* Mo₂WSe₆ (Cm), sheet, 1 layer: r2SCAN+D3(BJ) formation energy per atom -0.62 eV/atom
* La2Rh (Pnnm): DFT-PBEsol formation energy per atom -0.46 eV/atom